Computed values

anatase HfO2 (I41/amd) was studied in PBE, where its volume of the conventional unit cell (Z = 4) equals 167.4 Å³.